Simulation summary

1. VS2 (P42/mnm): r2SCAN meta-GGA cell volume (6 atoms) 104.1 Å³
2. PbHfSiO5 (C2/c): MACE-MPA-0 (machine-learned potential) cell volume 450.0 Å³, number of atoms in the cell 32
3. Zr5Te8 (R-3m): r2SCAN+rVV10 cell volume (hexagonal axes) 1131 Å³, number of formula units Z 3
4. monoclinic VInO4 (C2/m): SOGGA11 cell volume (Z = 8) 713.9 Å³
5. stannite SnHgCu2S4: PET-OMAD-S (machine-learned potential) cell volume 332.9 Å³, number of atoms in the cell 16, volume per atom 20.81 Å³
6. PbSr3S4 (Pm-3m): PET-OMAD-S (machine-learned potential) cell volume (Z = 1) 211.3 Å³
7. Ni2ZrMgSb2 (R3m): r2SCAN meta-GGA cell volume (hexagonal axes) 336.6 Å³, number of formula units Z 3, volume per atom 18.70 Å³
8. In3GaN4 (I-42m): r2SCAN meta-GGA cell volume (16 atoms) 230.9 Å³
9. Ta5B3C (P63/mcm): r2SCAN meta-GGA cell volume 220.0 Å³, number of atoms in the cell 18
10. Sn5Pt3 (I4/m): r2SCAN meta-GGA cell volume 701.4 Å³, number of formula units Z 4
11. NiTiPd2Ge2 (P-6m2): GGA-PBEsol cell volume 85.15 Å³, number of formula units Z 1
12. IrTiSr2O6 (P4/mmm): GGA-PBEsol cell volume (Z = 1) 120.0 Å³
13. Zn3In2Se6 (R3): GGA-PBEsol cell volume (hexagonal axes) 825.2 Å³, number of atoms in the cell 33
14. ZrNiF6 (Fm-3m): HSE06 hybrid DFT cell volume 515.9 Å³, number of atoms in the cell 32
15. ordered Ti2Ga2.5Al0.5 (P4/m): r2SCAN meta-GGA cell volume 155.9 Å³, number of atoms in the cell 10
16. cubic VCaO3 (Pm-3m): AM05+U cell volume 55.14 Å³, number of formula units Z 1
17. Cd4RbP2As (R-3m): GGA-PBEsol cell volume (hexagonal axes) 604.2 Å³, number of atoms in the cell 24
18. ferroelectric TaLiO3: SevenNet-0 (machine-learned potential) cell volume (hexagonal axes) 326.5 Å³, number of atoms in the cell 30
19. Pt3MnSb8 (R-3): GGA-PBEsol (remark: not the ground state) cell volume (hexagonal axes) 805.5 Å³, number of atoms in the cell 36
20. TiMg (P4/nmm): r2SCAN meta-GGA cell volume 77.83 Å³, number of formula units Z 2
21. HfCSi2Te8 (P3m1): PBE+D3(BJ) cell volume 644.3 Å³, number of formula units Z 1
22. SrAg5 (F-43m): HISS cell volume (Z = 4) 518.6 Å³, volume per atom 21.61 Å³
23. Ru3ZrC (Pm-3m): MACE-MPA-0 (machine-learned potential) cell volume 68.98 Å³, number of formula units Z 1, volume per atom 13.80 Å³
24. ZnAu2GeS4 (I-42m): r2SCANh cell volume 337.2 Å³, number of formula units Z 2